Calculated properties

formula & space group & system & theory & result \\
\hline
zinc sulfide ZnS & No. 156 & S$_{\mathrm{Zn}}$, 1b site at fractional coordinates 1/3, 2/3, 0.13, optimal growth conditions for forming this defect & r2SCAN with HSE06 band edges & defect formation enthalpy with the Fermi energy at midgap 2.38 eV \\
sodium strontium vanadium oxide Na$_{2}$SrV$_{2}$O$_{7}$ & No. 155 & - & HSE06 & calculated minimum direct band gap 5.19 eV; calculated band gap including spin-orbit coupling 5.16 eV \\
silver cobalt fluoride Ag$_{6}$CoF$_{12}$ & No. 148 & - & r2SCAN & silver site moment 0.31 Bohr magnetons; cobalt site moment 0.09 Bohr magnetons \\
magnesium cadmium zinc sulfide Mg$_{2}$CdZn$_{2}$S$_{5}$ & No. 119 & - & r2SCAN+rVV10 & maximum directional lattice thermal conductivity at 300 K from the Boltzmann transport equation with r2SCAN 10.67 W/m-K; κ$_{L}$ enhancement of the isotopically pure crystal over natural abundance at 300 K in r2SCAN with van der Waals interactions 3.36 % \\